copper zinc tin selenide Cu2ZnSnSe4 [Pmm2], temperature: 600, doping: 20
functional: r2SCAN
two-signed Seebeck coefficient S (T = 600 K): -31 μV/K